DFT results

Within MACE-MPA-0 (machine-learned potential), Ba3NbO5 [Immm] is found to have a conventional cell volume (Z = 2) of 332.2 Å³ and a volume per atom of 18.46 Å³.

Within DFT (r2SCAN), trigonal BaBPO₅ (barium borophosphate) [P3₂21] is found to have a cell volume of 308.6 Å³ and a number of atoms in the cell of 24.

Within r2SCAN+U, orthorhombic CoLiRb₂O₄ [Fddd] is found to have a unit-cell volume (64 atoms) of 1118 Å³.

Within revPBE, scheelite-type rubidium pertechnetate is found to have a cell volume V of 533.5 Å³ and a number of atoms in the cell of 24.

hexagonal TlGeCl₃ [P6₃] was studied in DFT (r2SCAN), where its unit-cell volume (Z = 2) equals 314.9 Å³.

Within WC, monoclinic Al₂GaInP₄ [Cm] is found to have a conventional cell volume of 349.2 Å³ and a number of formula units Z of 2.

cubic AgCu₄Lu [F4̄3m] was studied in DFT (r2SCAN), where its volume of the conventional unit cell equals 345.6 Å³, its number of atoms in the cell equals 24 and its volume per atom equals 14.40 Å³.

Within r2SCAN+U, CaVO2 [R-3m] is found to have a unit cell volume (hexagonal axes) of 139.3 Å³ and a number of atoms in the cell of 12.

tetragonal CuTi₂Ge [P4/mmm] was studied in DFT (PBEsol), where its unit-cell volume equals 57.37 Å³ and its number of atoms in the cell equals 4.

Within DFT-LDA, tetragonal SnNi₂Pd [P4/mmm] is found to have a cell volume V (4 atoms) of 52.96 Å³.

Hf2ZrTiN4 [P4mm] was studied in PET-OMat-S (machine-learned potential), where its conventional cell volume equals 91.03 Å³ and its number of atoms in the cell equals 8.

Within PET-MAD-S 1.6 (machine-learned potential), monoclinic ZrLiCsBr₄Cl₂ [C2] is found to have a volume of the unit cell of 641.5 Å³, a number of formula units Z of 2 and a volume per atom of 35.64 Å³.